DFT results

| Crystal | Symmetry | Theory | Result |
|---|---|---|---|
| BaAl<sub>2</sub>Te<sub>4</sub> | P4/nbm | r2SCAN+rVV10 | volume of the conventional unit cell (14 atoms) 490.6 Å³ |
| ScInV2O8 | P-3m1 | PBE+U | volume of the conventional unit cell (12 atoms) 171.6 Å³ |